Cd$_2$STe$_3$Zn$_2$ (C2, No. 5) by PET-MAD-S 1.6 (machine-learned potential) -> Voigt–Reuss–Hill shear modulus 19.11 GPa, Young's modulus (Voigt–Reuss–Hill average) 50.45 GPa, highest Γ-point phonon frequency of the simulation cell 280.0 cm⁻¹, Zn$_4$STe$_3$–Cd$_4$STe$_3$ mixing energy (I$\bar{4}$2m endmembers as reference) 2.656 meV/atom, Poisson's ratio ν$_H$ in the Hill approximation 0.320, polycrystalline P-wave velocity 3.621 km/s
Ag3InAl2Se6 (I-4) by r2SCAN + spin-orbit coupling (remark: The undoped crystal's own electrons and holes change the coefficient by 10 μV/K or more up to 10¹⁸ per cm³ at 900 K, and the second set's often at heavier doping and lower temperature too. Those values hang on the gap, and on giving electrons and holes the same relaxation time. r2SCAN usually makes a gap too narrow. HSE06 gives these bands a gap of 1.75 eV) -> carrier concentration n = p in the undoped material at 900 K 2.3e+16 per cm³
Ba3In2Sn4 (C2/m) by r2SCAN -> d$_{NN}$(In–Sn) 2.91 angstrom, smallest tin–tin separation d$_{min}$ 2.98 angstrom, d$_{NN}$(Ba–Sn) 3.44 angstrom
CsLuNiO$_3$ (Cmcm, No. 63) by r2SCAN+U -> effective mass of electrons along the crystallographic a axis 3.0 m0, electron effective mass along b 9.0 m0, electron effective mass m$_e$* along the c direction 20 m0
BaPb3Br4F4 (P4mm) by HSE06 -> calculated E$_g$ 3.91 eV
SSe$_2$ (C2, No. 5), O$_{\mathrm{S}}$ defect, at the chemical potential limit most favorable to the defect by r2SCAN+rVV10 with HSE06 band edges -> defect formation energy ΔH$_D$,q (q = +2, E$_F$ = E$_V$) 1.82 eV, defect formation energy ΔH$_D$,q (q = +1, E$_F$ = E$_V$) 1.77 eV, defect formation energy ΔH$_D$,q (q = 0, E$_F$ = E$_V$) 1.23 eV, defect formation energy ΔH$_D$,q (q = -1, E$_F$ = E$_V$) 2.81 eV, defect formation energy ΔH$_D$,q (q = -2, E$_F$ = E$_V$) 4.54 eV
CN$_3$Ta (P2/m, No. 10) by r2SCAN+rVV10 -> E$_{form}$ -0.53 eV/atom
Ba2SnOF6 (Cc) by r2SCAN shifted to the HSE06 gap -> refractive index at 589 nm normal to the bc plane 1.57, refractive index n along [010] at λ = 589 nm 1.58, n$_c$(589 nm) 1.60
CuGaOS (P2$_1$/c, No. 14), (001) face, 5.9 Å thin film by HSE06 -> surface formation energy 0.60 J/m²
hexagonal BaO$_3$Tc, temperature: 600 K by r2SCAN -> phonon thermal conductivity in the a direction inside one 100 nm grain 2.4 W/m·K, lattice thermal conductivity along the b axis within a single 100 nm grain 2.4 W/m·K, phonon thermal conductivity in the c direction inside one 100 nm grain 2.2 W/m·K
O$_2$SSeSr$_2$Zn$_2$ (P3m1, No. 156), temperature: 300 K by r2SCAN -> upper cut-off frequency enclosing 50% of the integrated spectral thermal conductivity κ(ω) 56 cm⁻¹, upper cut-off frequency enclosing 90% of the integrated spectral thermal conductivity κ(ω) 145 cm⁻¹
AlGaHgS$_2$Se$_2$ (C2, No. 5) by r2SCAN+rVV10 -> distance to the convex hull 31 meV/atom, E$_{coh}$ per atom 3.49 eV/atom, ρ 5.16 g/cc, formation energy with SOC -0.767 eV/atom
CuH$_{12}$N$_2$O$_6$Sn (P$\bar{1}$, No. 2) by r2SCAN+rVV10 shifted to the HSE06 gap -> lowest photon energy with direct absorption coefficient α$_{dir}$ ≥ 1 μm⁻¹ 4.38 eV, calculated E$_{onset}$ − E$_g$ 0.04 eV, lowest photon energy with direct absorption coefficient α$_{dir}$ ≥ 10 μm⁻¹ 4.39 eV, 589 nm absorption coefficient due to k-conserving transitions 0.00 per μm, limiting efficiency of a 0.5-micrometre-thick solar cell based on the direct absorption spectrum 0.0 %
Gd2OSeF2 (P63/m), at 300 K by r2SCAN -> median phonon MFP for thermal transport 28 nm, κ-weighted median phonon speed 2.2 km/s, τ$_{median}$ of heat-conducting phonons 12 ps
Rb3Sc(OH)6 (R-3c) by r2SCAN -> distance to the convex hull 10 meV/atom, E$_{coh}$ per atom 4.05 eV/atom, ρ 3.14 g/cc
Co$_3$Yb (R$\bar{3}$m, No. 166) by r2SCAN -> E$_{form}$ -0.05 eV/atom